Ba2Zn6Ge3 (space group P-62m, No. 189) was studied in r2SCAN meta-GGA, where its formation energy per atom equals -0.36 eV per atom.